DFT results

With r2SCAN+D3(BJ), we obtain for C₁₃H₁₀N₄O₅ (C2) a minimum first-shell distance around O of 1.223 angstrom and a distance from oxygen to the furthest atom in its first coordination sphere of 1.233 angstrom.